When monoclinic K1 O4 Rb1 in C2/m is calculated with HSE06, the computed smallest direct gap is 2.19 eV.
When orthorhombic H1 I1 Pt1 in Ama2 is calculated with HSE06, the computed smallest direct gap is 2.33 eV, the computed E_g (with SOC) is 1.72 eV and the computed direct gap E_g,dir with spin-orbit coupling included is 2.05 eV.
We ran HSE06 on α-GaF3 and found that its computed smallest direct gap is 7.77 eV and its computed E_g (with SOC) is 7.75 eV. Experiment gives it a band gap of 9.6 eV (rhombohedral).
When C10H11CdNO8 in P-1 is calculated with r2SCAN+rVV10, the computed smallest direct gap is 2.97 eV.
We ran HSE06 on monoclinic Ac1 Np1 O4 in C2/c and found that its computed smallest direct gap is 2.95 eV.
When Li2In2GeSe6 in Cc (on the r2SCAN+rVV10 structure) is calculated with G0W0@r2SCAN, the computed smallest direct gap is 2.75 eV. Experiment gives it a band gap of 2.3 eV.
We ran r2SCAN+rVV10 on triclinic C10H13N3O in P-1 and found that its computed smallest direct gap is 3.70 eV.
We ran MS2 on ScF3 in Pm-3m and found that its computed smallest direct gap is 7.38 eV.
We ran HSE06 on trigonal Mo1 S1 Se3 W1 in P3m1 and found that its computed smallest direct gap is 0.71 eV, its computed E_g (with SOC) is 0.46 eV and its computed direct gap E_g,dir with spin-orbit coupling included is 0.46 eV.
When monoclinic Ba1 Ca1 O4 Ti1 in P2_1/m is calculated with r2SCAN, the computed smallest direct gap is 4.81 eV.
When orthorhombic C2H8N6O2 in Pna2_1 is calculated with HSE06, the computed smallest direct gap is 6.85 eV and the computed E_g (with SOC) is 6.75 eV.
When orthorhombic Cd1 Hg1 Te2 in Pbam is calculated with HSE06+D3, the computed smallest direct gap is 0.99 eV, the computed E_g (with SOC) is 0.73 eV, the D_calc is 7.21 g/cm^3 and the energy relative to competing phases is 35 meV per atom.
We ran HSE06+D3 on cubic Be1 Po1 in F-43m and found that its computed smallest direct gap is 2.87 eV and its D_calc is 7.67 g/cm^3. When it is measured, the density is 7.3 g/cm³ (sphalerite).
When TaRhSn in F-43m is calculated with r2SCAN, the computed smallest direct gap is 1.68 eV and the computed E_g (with SOC) is 1.12 eV.
We ran HSE06 on monoclinic C14H16B2FeO4 in C2/m and found that its computed smallest direct gap is 4.76 eV and its computed E_g (with SOC) is 4.72 eV.
When rhombohedral I3 Y1 in R-3 is calculated with r2SCAN+rVV10, the computed smallest direct gap is 3.32 eV and the computed E_g (with SOC) is 2.77 eV.
When MoN2F4 in P-1 is calculated with GW (G0W0@r2SCAN), the computed smallest direct gap is 3.22 eV, the computed E_g (with SOC) is 3.14 eV, the QP renormalization factor Z_VBM is 0.70 and the quasiparticle weight at the conduction band minimum is 0.72.
We ran HSE06 on Rb3Ac2PuO6 in C2/m and found that its computed smallest direct gap is 2.18 eV.
When rhombohedral Bi2 Pb3 Po2 S4 in R-3m is calculated with HSE06+D3, the computed smallest direct gap is 0.48 eV, the computed E_g (with SOC) is 0.00 eV, the D_calc is 8.62 g/cm^3 and the energy relative to competing phases is 3 meV per atom.
We ran HSE06 on tetragonal Cd1 Fr1 Li1 Te2 in I-4m2 and found that its computed smallest direct gap is 2.26 eV, its computed E_g (with SOC) is 1.94 eV and its computed direct gap E_g,dir with spin-orbit coupling included is 1.94 eV.
We ran HSE06 on monoclinic As1 Ca4 I5 in C2/m and found that its computed smallest direct gap is 2.77 eV, its computed E_g (with SOC) is 2.68 eV and its computed direct gap E_g,dir with spin-orbit coupling included is 2.73 eV.
We ran HSE06 on rhombohedral Ba4 Nb1 O12 Ru3 in R-3m and found that its computed smallest direct gap is 1.41 eV.
We ran HSE06 on tetragonal Ba1 H4 N2 in I4_1/amd and found that its computed smallest direct gap is 3.53 eV and its computed E_g (with SOC) is 3.44 eV.
We ran HSE06 on trigonal Ba3 O9 Tc1 Y2 in P-3m1 and found that its computed smallest direct gap is 1.49 eV.
We ran r2SCAN+U on monoclinic Na2 Np1 O6 U1 in P2_1/c and found that its computed smallest direct gap is 1.77 eV and its computed E_g (with SOC) is 1.49 eV.
When orthorhombic Mg2 Mn1 N4 W1 in Pmn2_1 is calculated with r2SCAN, the computed smallest direct gap is 2.59 eV.
We ran HSE06 on monoclinic Dy1 Er1 Rb2 Se4 in P2/m (remark: 4f levels left out) and found that its computed smallest direct gap is 2.71 eV.
When monoclinic B1 F4 N1 O2 in P2_1/c is calculated with HSE06, the computed smallest direct gap is 5.94 eV and the computed E_g (with SOC) is 5.93 eV.
We ran HSE06 on monoclinic Bi2 S6 Sn3 in C2/m and found that its computed smallest direct gap is 0.47 eV and its computed E_g (with SOC) is 0.00 eV.
We ran r2SCAN+U on monoclinic La1 Mo1 O4 in C2/c and found that its computed smallest direct gap is 1.14 eV.
We ran r2SCAN on Ac2TiP2N6 in R-3m and found that its computed smallest direct gap is 1.41 eV and its computed E_g (with SOC) is 1.31 eV.
When monoclinic Li1 Mn1 S8 Sc4 in Cm is calculated with HSE06, the computed smallest direct gap is 1.19 eV.